Calculated properties

CaPtAs in I41md by DFT (r2SCAN) → avg. Bader charge (Ca) 1.47 e, avg. Bader charge (Pt) -1.00 e, avg. Bader charge (As) -0.47 e
Ag4 Au3 In2 in No. 2 by DFT (r2SCAN) → perceptual lightness L* 90, a* -1, CIE b* 3, C* 3
ordered Sc₀.₅Al₀.₅N in No. 26, substitutional neodymium impurity at the scandium site, optimal growth conditions for forming the defect by r2SCAN with HSE06 band edges → defect formation enthalpy with the Fermi energy at midgap 0.74 eV
Cs2 F2 O5 U2 in No. 12 by r2SCAN+U → avg. Bader charge (Cs) 0.90 e, avg. Bader charge (U) 2.85 e, avg. Bader charge (O) -1.20 e, avg. Bader charge (F) -0.76 e
monoclinic HfO₂ in No. 14, substitutional scandium impurity at the hafnium site adjacent to a substitutional aluminum impurity at the hafnium site by hybrid DFT (HSE06) → total magnetic moment in charge state -2 0 μB
Pa1 Rb1 Te3 in No. 194 by r2SCAN+rVV10 → ΔE_hull 56 meV atom⁻¹, cohesive energy per atom 4.11 eV atom⁻¹, crystal density 5.66 g cm⁻³, formation energy with SOC -1.088 eV atom⁻¹
DyPdAl in Pnma by DFT (r2SCAN) → electric field gradient (EFG) Vzz at palladium nuclei 14.8 ×10²¹ V/m², (Vxx − Vyy)/Vzz at the Pd site 0.36, magnitude of CQ(Pd) 236 MHz, Pd NQR frequency ν_NQR (highest line) 69.1 MHz, electric field gradient (EFG) Vzz at aluminum nuclei -1.19 ×10²¹ V/m², (Vxx − Vyy)/Vzz at the Al site 0.62
Cd1 Pb4 S1 Te4 in No. 166, (0001) biaxial strain, ε∥ = +1.6%, ε⊥ = 0 by r2SCAN+SOC → calculated Eg 0.29 eV
Bi1 Nb1 O4 in No. 52 by DFT (r2SCAN) → minimum niobium–oxygen bond distance d_min 1.85 Å, minimum bismuth–oxygen bond distance d_min 2.14 Å
ScMoO4F in C2/m by DFT (r2SCAN) → occupation n_3d per Sc atom 1.1, band center ε_3d − E_VBM of occupied Sc states -2.73 eV, occupation n_4d per Mo atom 3.4, band center ε_4d − E_VBM of occupied Mo states -3.48 eV, occupation n_2p per O atom 4.8, band center ε_2p − E_VBM of occupied O states -1.75 eV
Hf1 Se1 in No. 194 by hybrid DFT (HSE06) → calculated Eg 0.00 eV
Ba1 S6 Sb2 Sn1 in No. 11 by DFT (r2SCAN) → mean atomic volume 24.5 Å3/atom